Computed values

Task: estimate the PBE result for PdAuSn₈ (C222).
Answer: unit cell volume (20 atoms) 511.9 Å³ and volume per atom 25.60 Å³

Q: What does PBEsol give for AuB4 (R-3m)?
A: The unit cell volume (hexagonal axes, 15 atoms) is 129.5 Å³ and the volume per atom is 8.636 Å³.

Task: estimate the PET-OMat-S (machine-learned potential) result for WVC2 (P-6).
Answer: unit-cell volume 127.9 Å³, number of formula units Z 3 and volume per atom 10.66 Å³

Task: estimate the PBEsol result for HfTi₃Cr₂Ir₂ (I4mm).
Answer: unit cell volume 232.4 Å³, number of atoms in the cell 16 and volume per atom 14.53 Å³

Q: What does r²SCAN+rVV10 give for 3R-TaSe₂?
A: The cell volume (hexagonal axes, 9 atoms) is 200.9 Å³.

Task: estimate the r²SCAN+D3(BJ) result for KTlInTaSe₄ (I222).
Answer: unit cell volume (Z = 2) 485.9 Å³

Task: estimate the PBEsol result for Cs₂NaRhF₆ (Fm3̄m).
Answer: cell volume V (Z = 4) 657.6 Å³

Task: estimate the PET-MAD-S 1.6 (machine-learned potential) result for ScInN₂ (P4/mmm).
Answer: cell volume V 47.92 Å³ and number of formula units Z 1

Q: What does r²SCAN+rVV10 give for BiAl₂AsO₆ (P3̄)?
A: The unit cell volume (Z = 4) is 532.0 Å³.

Task: estimate the r2SCAN result for InP (P4₂/mnm).
Answer: volume of the conventional unit cell 217.2 Å³, number of formula units Z 4 and volume per atom 27.14 Å³

Q: What does r²SCANh give for calcite-type InBO₃ (R3̄c)?
A: The unit-cell volume (hexagonal axes, Z = 6) is 312.0 Å³.

Q: What does r2SCAN give for Si2O3 (P-62c)?
A: The volume of the unit cell (10 atoms) is 153.9 Å³.

Task: estimate the rev-vdW-DF2 result for Ge₂SSe (R3̄m).
Answer: unit cell volume (hexagonal axes) 520.8 Å³, number of formula units Z 6 and volume per atom 21.70 Å³

Q: What does PET-OMat-S (machine-learned potential) give for VWN₂ (R3̄m)?
A: The volume of the unit cell (hexagonal axes, Z = 3) is 115.3 Å³.

Task: estimate the r2SCAN result for Rb₃Pt₄Tl₂In (Cmmm).
Answer: conventional cell volume 585.4 Å³, number of atoms in the cell 20 and volume per atom 29.27 Å³

Task: estimate the PET-OMat-S (machine-learned potential) result for Sc4C2SbAs (Amm2).
Answer: unit cell volume 277.0 Å³ and number of formula units Z 2

Task: estimate the PBE result for ScGa₂AlO₆ (R3).
Answer: cell volume V (hexagonal axes, Z = 3) 307.4 Å³ and volume per atom 10.25 Å³

Task: estimate the WC result for In₃GaP₄ (Pmm2).
Answer: unit-cell volume 195.7 Å³ and number of formula units Z 1

Task: estimate the HSE06+D3 result for CuInSnSe₄ (I4̄).
Answer: volume of the conventional unit cell 355.5 Å³, number of formula units Z 2 and volume per atom 25.39 Å³

Q: What does r2SCAN give for Sr2Ag4InGa3 (P-4m2)?
A: The unit cell volume is 226.6 Å³ and the number of formula units Z is 1.

Q: What does r2SCAN give for Hf5AgSn3 (P63/mcm)?
A: The cell volume V is 378.2 Å³ and the number of atoms in the cell is 18.

Q: What does SevenNet-0+D3(BJ) (machine-learned potential) give for C₂H₆Cl₅SeTa (Cmc2₁)?
A: The volume of the unit cell (60 atoms) is 1036 Å³.

Task: estimate the r²SCAN+D3(BJ) result for ordered Hf₀.₅Zr₀.₅S₂ (C2/m).
Answer: cell volume V 538.5 Å³ and number of atoms in the cell 24

Q: What does r²SCAN+rVV10 give for Ti2Nb2Te (P4/nmm)?
A: The volume of the unit cell is 197.4 Å³, the number of atoms in the cell is 10 and the volume per atom is 19.74 Å³.

Q: What does MACE-MPA-0 (machine-learned potential) give for ScTi₃O₄ (Cmmm)?
A: The unit-cell volume (Z = 2) is 165.2 Å³.

Q: What does r2SCAN give for Gd2Ta3CN4 (P63/mmc)?
A: The unit cell volume (Z = 2) is 241.2 Å³.

Q: What does PBEsol give for In3AlP2N2 (Pmm2)?
A: The unit-cell volume is 148.0 Å³ and the number of formula units Z is 1.

Task: estimate the LDA result for cinnabar (HgS).
Answer: conventional cell volume 130.7 Å³, number of atoms in the cell 6 and volume per atom 21.79 Å³

Q: What does r²SCAN+D3(BJ) give for MgSc₂Te₄ (R3̄m)?
A: The volume of the conventional unit cell (hexagonal axes, Z = 3) is 603.9 Å³.

Q: What does r2SCAN give for SrPbMo₂O₈ (I4̄m2)?
A: The cell volume (Z = 2) is 407.0 Å³.

Task: estimate the PBEsol result for NiCo₂Se₄ (C2/m).
Answer: cell volume V (Z = 2) 219.0 Å³ and volume per atom 15.64 Å³

Task: estimate the PBE result for Cs₄PbCTe (R3m).
Answer: unit cell volume (hexagonal axes, 21 atoms) 1229 Å³ and volume per atom 58.51 Å³